Computed values

With r2SCAN+rVV10, we obtain for P63/mmc NbSe2(0001) on I4/mmm SnF4(001) a shortest interatomic distance across the interface of 3.08 angstrom and an interface dipole potential of -1.32 eV. Calculations on tetragonal PbTiO₃(100) covered by cubic Ag(100) with r2SCAN+rVV10 yield a shortest interatomic distance across the interface of 2.42 angstrom and an interface dipole potential of 0.64 eV. Calculations on tetragonal ZnGa₂Se₄(001) covered by cubic Au(100) with r2SCAN+rVV10 yield a shortest interatomic distance across the interface of 2.54 angstrom and an interface dipole potential of -0.578 eV. Calculations on cubic ZnAl₂O₄(111) covered by orthorhombic Ge₂ON₂(110) with r2SCAN+rVV10 yield a shortest interatomic distance across the interface of 1.81 angstrom. Calculations on C2/m Sr2Ru3O10(10-1) on R-3m NaInS2(10-14) with r2SCAN+rVV10 yield a shortest interatomic distance across the interface of 1.66 angstrom and an interface dipole potential of 0.98 eV. With r2SCAN+rVV10, we obtain for cubic GeTe(100) covered by trigonal Ta₂C(011̄1) a shortest interatomic distance across the interface of 2.61 angstrom and an interface dipole potential of 0.23 eV. With r2SCAN+rVV10, we obtain for orthorhombic ZnGeN₂(010) covered by hexagonal BaAg₅(112̄1) a shortest interatomic distance across the interface of 2.22 angstrom and an interface dipole potential of -1.86 eV. Calculations on 4H SiC(112̄0) covered by cubic Pt(111) with r2SCAN+rVV10 yield a shortest interatomic distance across the interface of 2.11 angstrom and an interface dipole potential of 0.338 eV. Calculations on cubic AlAs(110) covered by tetragonal Pd₄Se(100) with r2SCAN+rVV10 yield a shortest interatomic distance across the interface of 2.37 angstrom and an interface dipole potential of 0.05 eV. With r2SCAN+rVV10, we obtain for SiC(100) (F4̄3m) covered by cubic ErSb(100) a shortest interatomic distance across the interface of 2.20 angstrom and an interface dipole potential of -2.20 eV. Calculations on P-3m1 Sb2Te(0001) on Pnnm RuP2(010) with r2SCAN+rVV10 yield a shortest interatomic distance across the interface of 2.55 angstrom and an interface dipole potential of -0.57 eV. Calculations on Fm-3m CoSi2(111) on P63mc AlN(10-10), fit 2 with r2SCAN+rVV10 yield a shortest interatomic distance across the interface of 1.81 angstrom and an interface dipole potential of 1.51 eV.